Simulation summary

Calculations on a Hf substitutional on Pt (Hf$_{\mathrm{Pt}}$) (site 1 of 3) in platinum(II) sulfide (P4$_{2}$/m) (sublattice concentration 1/16) with HSE yield a calculated widest gap in the density of states around E$_{F}$ of 0.880 eV and a calculated energy gap between occupied and unoccupied states of 0.000 eV. As measured, PtS (tetragonal, B17, P42/mmc) has a band gap of 0.64 eV (polycrystal, thermal gap, p-type).

With GGA-PBEsol, we obtain for Tl7Sn3 (C2/m) (remark: without LO-TO splitting) a highest optical phonon frequency at Γ of 92 cm-1.

With r²SCAN, we obtain for Cs$_{2}$U$_{3}$O$_{8}$(TeO$_{3}$)$_{2}$ (P-1) an enthalpy of formation of -2.56 eV per atom.

Calculations on 119Sn Mössbauer spectroscopy of Cd$_{3}$SnBr$_{8}$ (R-3m) with r2SCAN+rVV10 yield an isomer shift (IS) at the Sn site relative to CaSnO$_{3}$ or SnO$_{2}$ of 4.30 mm/s, a quadrupolar splitting for Sn of -0.18 mm/s, a V$_{zz}$ at the Sn nucleus of 2.14 ×10²¹ V/m² and a tin electric field gradient (EFG) asymmetry parameter of 0.00.

Calculations on Tl$_{3}$U$_{2}$VSe$_{6}$ (C2/m) with r2SCAN+rVV10 yield a V/N of 27.8 A^3/atom.

With r2SCAN+rVV10, we obtain for GaSnTaO6 (P-1) a density of 7.78 g cm⁻³, an E$_{compound}$ − E$_{competing}$ phases of 21 meV per atom and an E$_{coh}$ of 6.01 eV per atom.

With r2SCAN+rVV10 with HSE06 band edges, we obtain for the lithium cobalt oxide (0001)/hexagonal boron nitride (0001) heterojunction a band offset VBM(film) − VBM(substrate) of 2.21 eV and a band offset CBM(film) − CBM(substrate) of 0.941 eV.

With r²SCAN, we obtain for YSbO$_{4}$ (P-1) a magnetic moment per atom of 0.00 μB/atom.

Calculations on EuPdPb$_{2}$ (Cmcm) with r²SCAN yield an enthalpy of formation of -0.60 eV per atom.

Calculations on FeAsP (P2$_{1}$/c) with r2SCAN + spin-orbit coupling (remark: The undoped crystal's own electrons and holes change the coefficient by 10 μV/K or more up to 10¹⁹ per cm³ at 600 K and up to 10²⁰ at 900 K, and the second set's often at heavier doping and lower temperature too. Those values, of which some even have their sign reversed, hang on the gap, and on giving electrons and holes the same relaxation time. r2SCAN usually makes a gap too narrow) yield an intrinsic Seebeck coefficient at room temperature of -234 μV/K, an intrinsic Seebeck coefficient at 600 K of -186 μV/K and an intrinsic Seebeck coefficient at 900 K of -163 μV/K.

With MACE-MPA-0 (machine-learned potential), we obtain for Zr27O49 (P3m1) (-0.8% biaxial strain in the (11-20) plane) a V/N of 11.9 A^3/atom.

With r²SCAN, we obtain for TaW$_{2}$Ga (P4/mmm) an in-plane ρλ product of 14.96 10⁻¹⁶ Ω m² and a product of resistivity and electron mean free path along the c direction of 7.607 10⁻¹⁶ Ω m².

With BLYP, we obtain for AgTlGeBr$_{6}$ (P312) a lowest optical-branch frequency at the BZ center (negative for an imaginary mode) of 13.95 cm-1.

With r2SCAN+rVV10, we obtain for Sr$_{3}$P$_{4}$ (100) covered by BaAgSb (11-20) a shortest distance across the interface of 2.45 Å.

Calculations on δ-Al3Ni2 (P-3m1) (-1% uniaxial strain along [11-20]) with HISS yield a lowest optical-branch frequency at the BZ center (negative for an imaginary mode) of 212.6 cm-1.

With r2SCAN+rVV10, we obtain for amorphous TaBaTiZrO$_{x}$ (Ta:Ba:Ti:Zr = 52:19:17:12) (remark: a learned potential made the glass) a density of 6.50 g cm⁻³.